Simulation summary

SrBeSbH (space group P3m1) | r²SCAN | volume of the unit cell (Z = 1) 76.70 Å³
NaLi3Be2Te2S2 (space group Cm) | PET-MAD-S 1.6 (machine-learned potential) | volume of the unit cell 389.4 Å³ | number of atoms in the cell 20 | volume per atom 19.47 Å³
BaGaF5 (space group P212121, #19) | r²SCAN | volume of the unit cell (Z = 4) 389.8 Å³ | volume per atom 13.92 Å³
Zr2BS (space group P63/mmc) | r²SCAN | volume of the unit cell (Z = 2) 132.3 Å³ | volume per atom 16.54 Å³
Y4RhTe3 (space group Cmmm, #65) | SevenNet-l3i5 (machine-learned potential) | volume of the unit cell 467.7 Å³ | number of formula units Z 2
CdCo7O8 (space group P3m1, #156) | r²SCAN (remark: not the ground state) | volume of the unit cell 195.8 Å³ | number of formula units Z 1
TaAu (space group P4/nmm, #129) | EAM (force field) (remark: doubtful: it relaxed to a cell whose proportions differ from the given one's by over 8%) | volume of the unit cell 70.55 Å³ | number of atoms in the cell 4
AlPSiS (space group P3m1, #156) | MACE-MPA-0+D3(BJ) (machine-learned potential) | volume of the unit cell (4 atoms) 82.62 Å³
Ca3MoO5 (space group P21/c, #14) | r²SCAN | volume of the unit cell (36 atoms) 465.5 Å³
ZrPdGa (space group P63/mmc, #194) | PET-OMAD-S (machine-learned potential) | volume of the unit cell 99.51 Å³ | number of atoms in the cell 6
PbNbS2 (space group P63/mmc, #194) | r²SCAN | volume of the unit cell (Z = 2) 176.1 Å³
LaPdIn4 (space group Cmcm, #63) | PET-OMat-S (machine-learned potential) | volume of the unit cell (Z = 4) 592.6 Å³